DFT results

r2SCAN meta-GGA run on Y6Co2In [Immm] finished: formation energy per atom = -0.23 eV/atom
linear response in PBEsol run on ScZrBeAl3 [R-3m, rhombohedral] finished: electron-phonon coupling parameter λ_el-ph = 0.36